Simulation summary

half-Heusler LiMgSb was studied in r2SCAN meta-GGA, where its unit-cell volume (12 atoms) equals 289.0 Å³. Within r2SCAN meta-GGA, BaCdF₄ in Cmc2₁, orthorhombic is found to have a unit-cell volume (24 atoms) of 410.6 Å³. GeTi in Cmcm, orthorhombic was studied in r2SCAN meta-GGA, where its unit-cell volume (Z = 4) equals 127.8 Å³. GeIn₂Na₂Se₆ in Cc, monoclinic was studied in r2SCAN+rVV10, where its unit-cell volume (Z = 4) equals 1249 Å³. ZnIn2SiN4 in I-42m was studied in DFT (PBEsol) (remark: doubtful: it relaxed to a cell whose proportions differ from the given one's by over 8%), where its unit-cell volume equals 203.1 Å³ and its number of atoms in the cell equals 16. diindium pentatelluride in C2/m, monoclinic was studied in PET-OMAD-S+D3(BJ) (machine-learned potential), where its unit-cell volume equals 425.9 Å³ and its number of atoms in the cell equals 14. Within r2SCAN+U, O₄PtV in I4₁md, tetragonal is found to have a unit-cell volume (Z = 4) of 248.6 Å³. Ag₄Al₃ in R3m, rhombohedral was studied in r2SCAN meta-GGA, where its unit-cell volume (hexagonal axes, 21 atoms) equals 348.6 Å³ and its volume per atom equals 16.60 Å³.